First-principles data

With r²SCAN-L, we obtain for MnFe [Pm-3m, cubic] a magnetization M of 1.5 μB/atom.